Calculated properties

Formula & Symmetry & Method & Result \\
\hline
monoclinic In4NP2As & Cm & DFT (PBEsol) & unit cell volume (16 atoms) 370.9 Å³ \\
GeO2 & I4/m & DFT (r2SCAN) & unit cell volume 273.7 Å³; number of atoms in the cell 24; volume per atom 11.41 Å³ \\
rutile vanadium dioxide & - & N12 & unit cell volume 57.31 Å³; number of atoms in the cell 6; volume per atom 9.552 Å³ \\
orthorhombic Ba2NiSi & Cmcm & DFT (r2SCAN) & unit cell volume 441.9 Å³; number of atoms in the cell 16 \\
monoclinic Fe2Co5 & C2/m & DFT (PBE) & unit cell volume 156.6 Å³; number of formula units Z 2 \\
hexagonal Hf4AlSnC2 & P-6m2 & DFT (r2SCAN) & unit cell volume (8 atoms) 135.3 Å³ \\
monoclinic NbSSe & Pm & PBE+D3(BJ) & unit cell volume (Z = 2) 119.0 Å³ \\
rhombohedral YFe2NiGa4 & R-3m & r²SCAN+rVV10 & unit cell volume (hexagonal axes, 24 atoms) 373.8 Å³ \\
Ti4CoIr3Sb4 & P-43m & MACE-MPA-0 (machine-learned potential) & unit cell volume (Z = 1) 227.6 Å³; volume per atom 18.97 Å³ \\
YScPt2Ga2 & P-3m1 & DFT (r2SCAN) & unit cell volume 111.1 Å³; number of atoms in the cell 6 \\
rhombohedral LiBiTiSnO6 & R3 & PET-OMat-S (machine-learned potential) & unit cell volume (hexagonal axes, 60 atoms) 741.7 Å³; volume per atom 12.36 Å³ \\
rhombohedral Ba4N2HCl & R-3m & PET-OMAD-S (machine-learned potential) & unit cell volume (hexagonal axes, 24 atoms) 601.0 Å³ \\
monoclinic Sc4AlSiNO8 & P21/c & MACE-MPA-0 (machine-learned potential) & unit cell volume (Z = 4) 704.7 Å³; volume per atom 11.74 Å³ \\
rhombohedral Ge4TeSe3 & R3m & PET-OMAD-S (machine-learned potential) & unit cell volume (hexagonal axes) 564.1 Å³; number of formula units Z 3; volume per atom 23.51 Å³ \\
orthorhombic K3GaSiO5 & Pna21 & DFT (r2SCAN) & unit cell volume (40 atoms) 637.2 Å³ \\
β-potassium hexafluoroaluminate & - & PET-MAD (a learned potential that was trained on r²SCAN), at its own relaxed structure and not DFT's & unit cell volume 1503 Å³; number of formula units Z 10 \\